First-principles data

Crystal & Space group & Method & ΔE$_{f}$ [eV atom⁻¹] \\
\hline
Cs2PbGe & P-42c & DFT (r2SCAN) & -0.35 \\